Computed values

| compound | space group | theory | result |
|---|---|---|---|
| Ti2CuAl8 | P4/mmm | DFT (PBEsol) | unit cell volume (Z = 1) 170.4 Å³ |
| BaPdO3 | C2/m | HSE06 hybrid DFT | unit cell volume 298.4 Å³; number of atoms in the cell 20 |
| NbSiC2 | P-4m2 | DFT (PBEsol) | unit cell volume (Z = 1) 48.89 Å³ |
| tetragonal Hf5Zn | P4/mmm | HSE06 hybrid DFT | unit-cell volume (Z = 1) 128.7 Å³ |
| monoclinic Y3O5 | C2 | r2SCAN meta-GGA | unit cell volume 1202 Å³; number of formula units Z 10 |
| trigonal Ti3Ta3C4Si2 | P3m1 | PET-OMAD-S (machine-learned potential) | cell volume V 146.7 Å³; number of formula units Z 1; volume per atom 12.23 Å³ |
| PbMg5S3Se3 | Cm | DFT-LDA | volume of the conventional unit cell (24 atoms) 610.1 Å³; volume per atom 25.42 Å³ |
| cubic Re3Si | Fm-3m | SevenNet-l3i5 (machine-learned potential) | unit cell volume 227.9 Å³; number of formula units Z 4 |
| trigonal silver fulminate (AgCNO) | R-3 | r2SCAN meta-GGA | cell volume (hexagonal axes, 72 atoms) 1192 Å³ |
| Tl2O2ClI | Pmm2 | r²SCAN+D3(BJ) | unit cell volume 141.5 Å³; number of atoms in the cell 6; volume per atom 23.59 Å³ |
| tetragonal Mg2SnGeP4 | I-4 | r2SCAN meta-GGA | cell volume V 376.4 Å³; number of formula units Z 2; volume per atom 23.52 Å³ |
| monoclinic SnSSe | P2/m | SevenNet-l3i5+D3(BJ) (machine-learned potential) | unit cell volume 147.2 Å³; number of atoms in the cell 6 |
| MgGeSbAs | P1 | DFT (PBEsol) | volume of the conventional unit cell (16 atoms) 444.2 Å³ |
| Co3Pt3Cu | Cm | EAM (force field) | volume of the unit cell (Z = 2) 175.8 Å³ |
| tetragonal Ba2Mo2PO5 | P4/mmm | MS-PBEl | unit cell volume 148.5 Å³; number of atoms in the cell 10; volume per atom 14.85 Å³ |
| orthorhombic CaCu2In5 | Immm | r2SCAN meta-GGA | unit-cell volume (Z = 2) 356.6 Å³ |
| Cu2TiP2Cl2 | Fmm2 | PBE+D3(BJ) | unit cell volume (28 atoms) 557.4 Å³; volume per atom 19.91 Å³ |
| TaMoCN | R3m | r2SCAN meta-GGA | unit cell volume (hexagonal axes) 129.9 Å³; number of atoms in the cell 12 |
| TiRh6Al5 | Cmmm | DFT (PBEsol) | volume of the unit cell (24 atoms) 321.0 Å³ |
| orthorhombic BeZn3Se2Te2 | Pmm2 | r2SCAN meta-GGA | unit cell volume (Z = 1) 192.7 Å³; volume per atom 24.09 Å³ |
| Ba3Ta2O8 | R-3m | SevenNet-0 (machine-learned potential) | unit-cell volume (hexagonal axes, 39 atoms) 709.5 Å³; volume per atom 18.19 Å³ |
| tetragonal Ti3Cu | P4/mmm | r²SCAN+rVV10 | unit cell volume (4 atoms) 62.18 Å³; volume per atom 15.55 Å³ |
| tetragonal Ga3NSb2 | I-4m2 | revPBE | unit cell volume 286.6 Å³; number of atoms in the cell 12; volume per atom 23.88 Å³ |
| triclinic NbSiO4 | P1 | r2SCAN meta-GGA | conventional cell volume 977.0 Å³; number of atoms in the cell 72 |
| monoclinic cobalt pyrophosphate (Co2P2O7) | C2/c | r²SCAN+U | unit cell volume 496.8 Å³; number of atoms in the cell 44; volume per atom 11.29 Å³ |
| tetragonal Ba2RhN | P4/mmm | r²SCAN+rVV10 | unit cell volume (4 atoms) 121.2 Å³ |
| hexagonal In2CO | P-6m2 | DFT-LDA | volume of the unit cell (Z = 1) 60.51 Å³ |
| cubic TiPdCuSn | F-43m | r2SCAN meta-GGA | cell volume V 253.6 Å³; number of formula units Z 4; volume per atom 15.85 Å³ |
| Cu3Au-type TiZn3 | - | WC | cell volume V (Z = 1) 57.15 Å³ |
| L12 MgAg3 | - | TPSS | volume of the conventional unit cell (4 atoms) 69.83 Å³ |
| monoclinic NaLi3Sr2S4 | Cm | BEEF-vdW | unit cell volume 439.9 Å³; number of formula units Z 2 |
| tetragonal LaAu4 | I4/mmm | r2SCAN meta-GGA | cell volume V 217.3 Å³; number of atoms in the cell 10 |